First-principles data

Hf2Mn6B (space group Fm-3m); PET-OMat-S (machine-learned potential); unit cell volume (Z = 4) 468.8 Å³
6R-PbI2 (space group R-3m); r2SCAN+rVV10; volume of the unit cell (hexagonal axes) 385.3 Å³; number of atoms in the cell 9
HfZr2PtS8 (space group P2/m); r2SCAN+D3(BJ); unit cell volume (12 atoms) 256.5 Å³
KCrO2 (space group Fd-3m); r2SCAN meta-GGA; cell volume 759.0 Å³; number of atoms in the cell 64
BaSr3SiGe3 (space group Pmm2); vdW-DF-cx; volume of the unit cell (8 atoms) 232.7 Å³
CoPt2Ni (space group P2/m); DFT (PBEsol); volume of the conventional unit cell (4 atoms) 52.23 Å³
MnO (space group Cmc21); HSE06 hybrid DFT; unit-cell volume (Z = 4) 105.5 Å³
2H-MoSe2; r2SCAN meta-GGA; unit cell volume (6 atoms) 130.3 Å³
VW4Mo4 (space group Fmmm); r2SCAN meta-GGA; unit-cell volume (36 atoms) 557.6 Å³; volume per atom 15.49 Å³
K2TaNbO6 (space group Imm2); DFT (PBEsol); conventional cell volume 254.6 Å³; number of formula units Z 2
ScNbO4 (space group C2/m); r2SCAN+D3(BJ)-ATM; unit cell volume (24 atoms) 327.3 Å³
Sr32O31 (space group P2/m); r2SCAN meta-GGA; conventional cell volume (Z = 1) 1106 Å³; volume per atom 17.56 Å³